## AlSiAs (Pmn21)
r2SCAN results
unit cell volume (Z = 8): 528.0 Å³

## MnReBr6 (P-31m)
r2SCAN+U+rVV10 results
volume of the unit cell (8 atoms): 234.1 Å³

## tetragonal Ba4 S1 Se3 (P4/mmm)
r2SCAN results
unit-cell volume: 286.8 Å³
number of formula units Z: 1

## Ba2ZnSi (R3m)
LDA results
cell volume (hexagonal axes, Z = 3): 395.3 Å³

## monoclinic Ag1 Cu1 Se3 Sn1 (Cm)
PET-MAD-S 1.6 (machine-learned potential) results
volume of the unit cell (12 atoms): 306.0 Å³
volume per atom: 25.50 Å³

## trigonal Co1 Ni1 Ru1 Si6 (P3m1)
PBE results
unit-cell volume: 123.7 Å³
number of atoms in the cell: 9

## niobium tin carbide MAX phase (P6<sub>3</sub>/mmc)
AM05 results
volume of the conventional unit cell (8 atoms): 123.9 Å³

## trigonal Cu4 Na1 S4 (P-3m1)
PBEsol results
cell volume (Z = 1): 147.0 Å³

## rhombohedral Fe3 N2 (R-3c)
SevenNet-0 (machine-learned potential) results
volume of the conventional unit cell (hexagonal axes, Z = 6): 264.6 Å³

## cubic sodium chlorate (NaClO<sub>3</sub>) (P2<sub>1</sub>3)
r2SCAN+D4 results
unit-cell volume: 275.0 Å³
number of formula units Z: 4

## trigonal C1 Ge5 Si6 (P31m)
mBEEF results
cell volume: 225.3 Å³
number of formula units Z: 1

## hexagonal Cu1 Ru5 (P-6m2)
r2SCAN+rVV10 results
unit cell volume: 79.20 Å³
number of atoms in the cell: 6

## ScSb3Se4TeS (Pm)
vdW-DF-cx results
volume of the unit cell: 263.0 Å³
number of atoms in the cell: 10
volume per atom: 26.30 Å³

## orthorhombic barium metaplumbate (BaPbO<sub>3</sub>) (Imma)
LAK results
cell volume V (Z = 4): 327.3 Å³

## YSc2Ga2N5 (R3m)
PBEsol results
cell volume (hexagonal axes): 332.1 Å³
number of formula units Z: 3

## tetragonal O6 Pb2 Ti1 V1 (P4/mmm)
r2SCAN results
volume of the conventional unit cell: 119.5 Å³
number of formula units Z: 1

## Hf2ZrSiO8 (I-42m)
PBEsol results
volume of the conventional unit cell (24 atoms): 251.2 Å³

## monoclinic Pd1 Pt1 Zr10 (C2/m)
r2SCAN results
unit cell volume (Z = 2): 512.4 Å³
volume per atom: 21.35 Å³

## monoclinic Bi5 I5 S3 Se2 (Cm)
r2SCAN+D4 results
cell volume (Z = 2): 992.4 Å³
volume per atom: 33.08 Å³

## cubic aluminum nitride (AlN) (F-43m)
SevenNet-l3i5 (machine-learned potential) results
cell volume: 85.26 Å³
number of formula units Z: 4

## D022 TaNi<sub>3</sub> (I4/mmm)
SevenNet-l3i5 (machine-learned potential) results
unit cell volume: 98.81 Å³
number of atoms in the cell: 8

## monoclinic Hf4 Na1 P5 (C2/m)
r2SCAN results
cell volume (Z = 2): 371.8 Å³

## Zr3RuZn2 (P-3m1)
r2SCAN results
unit-cell volume: 108.1 Å³
number of atoms in the cell: 6

## SnWO4 (I41/a)
r2SCAN results
conventional cell volume: 345.4 Å³
number of atoms in the cell: 24